* film of HfN(100) (Fm-3m) on TiC(100) (Fm-3m): r2SCAN+rVV10 interface separation energy 4.72 J m⁻², d_min (film–substrate) 2.18 Å, contact potential difference -2.14 eV